## cristobalite-type phosphoryl nitride (#24), at a temperature of 300 K
r²SCAN results
frequency below which heat is carried in 100 nm grains (50%): 167 cm-1
frequency below which heat is carried in 100 nm grains (90%): 358 cm-1